Q: What does PBEsol, quasi-harmonic to first order, at constant pressure, with the electrons' part, if any give for CuAlPN3 in C222_1, No. 20?
A: The heat capacity at constant pressure at 300 K by PBEsol is 95.4 J/(mol K).

Q: What does PET-OMAD-S (machine-learned potential) give for Ru3Ir in Pm-3m, No. 221?
A: The mean linear thermal expansion coefficient at 300 K is 7.314 10⁻⁶/K, the mean Grüneisen parameter at 300 K is 2.506, the heat capacity at constant pressure at 300 K is 95.60 J/(mol K) and the entropy at 298.15 K is 122.72 J/(mol K).

Task: estimate the harmonic phonons (r²SCAN+U, with PBEsol+U's Born charges) result for Li2VO3 in C2/m, No. 12.
Answer: ratio of the lowest phonon gap's upper edge to its lower (1 if there is no gap) by r2SCAN+U 1, zero-point energy by r2SCAN+U 73.1 meV per atom, vibrational entropy at 298 K by r2SCAN+U 89.4 J/(mol K) and harmonic heat capacity at 298 K by r2SCAN+U 110.4 J/(mol K)

Task: estimate the r²SCAN, quasi-harmonic to first order, at constant pressure result for LaBN2 in R-3m, No. 166.
Answer: heat capacity at constant pressure at 300 K by r2SCAN 71.2 J/(mol K)

Q: What does a learned potential, harmonic, on a structure that the potential relaxed and DFT didn't give for Pd3AuTl2Se in P4/nmm, No. 129?
A: The ratio of the lowest phonon gap's upper edge to its lower (1 if there is no gap) by a learned potential is 1, the zero-point energy by a learned potential is 18.9 meV per atom and the vibrational entropy at 298 K by a learned potential is 322.7 J/(mol K).

Q: What does PBEsol give for ordered Cd0.5Mg0.5Se in R3m, No. 160?
A: The lowest optical phonon at the zone centre (negative if imaginary) is 42.39 cm⁻¹, the mean linear thermal expansion coefficient at 300 K is 4.479 10⁻⁶/K, the mean Grüneisen parameter at 300 K is 0.465, the heat capacity at constant pressure at 300 K is 47.18 J/(mol K) and the entropy at 298.15 K is 75.66 J/(mol K).

Q: What does PBEsol, quasi-harmonic to first order, at constant pressure give for PtS-type PtO?
A: The heat capacity at constant pressure at 300 K by PBEsol is 38.8 J/(mol K).

Task: estimate the PET-MAD, harmonic (on a structure that the potential relaxed and DFT didn't) result for Cs3KZnSe3 in P31c, No. 159.
Answer: ratio of the lowest phonon gap's upper edge to its lower (1 if there is no gap) by a learned potential 1.34, zero-point energy by a learned potential 16.8 meV per atom, vibrational entropy at 298 K by a learned potential 407.2 J/(mol K) and harmonic heat capacity at 298 K by a learned potential 195.2 J/(mol K)

Task: estimate the PET-MAD, harmonic, on a structure that the potential relaxed and DFT didn't result for LiWH4 in I4_1/amd, No. 141 (element: H).
Answer: ratio of the lowest phonon gap's upper edge to its lower (1 if there is no gap) by a learned potential 1.51, zero-point energy by a learned potential 167.1 meV per atom, vibrational entropy at 298 K by a learned potential 61.2 J/(mol K), mean frequency of H's vibrations by a learned potential 1235 cm⁻¹, mean force constant of H by a learned potential 95 N/m and root-mean-square displacement of H along one axis at 0 K by a learned potential 0.1216 Å

Task: estimate the a learned potential, quasi-harmonic to first order, at constant pressure, on a structure that the potential relaxed and DFT didn't result for gamma-LiFeO2.
Answer: heat capacity at constant pressure at 300 K by a learned potential 78.0 J/(mol K)
In the lab, LiFeO2 (phase not stated) shows a heat capacity of 82.64 J/(mol K) (296.01 K).

Q: What does PBEsol give for NbV3 in Fm-3m?
A: The mean linear thermal expansion coefficient at 300 K is 8.309 10⁻⁶/K, the mean Grüneisen parameter at 300 K is 1.638, the heat capacity at constant pressure at 300 K is 99.24 J/(mol K) and the entropy at 298.15 K is 126.92 J/(mol K).

Task: estimate the PET-OMAD-S (machine-learned potential) result for CaGaSnH in P3m1.
Answer: lowest optical phonon at the zone centre (negative if imaginary) 134.4 cm⁻¹, mean linear thermal expansion coefficient at 300 K 16.73 10⁻⁶/K, thermal expansion coefficient across the c axis at 300 K 17.41 10⁻⁶/K, thermal expansion coefficient along the c axis at 300 K 15.37 10⁻⁶/K, mean Grüneisen parameter at 300 K 1.224 and heat capacity at constant pressure at 300 K 83.08 J/(mol K)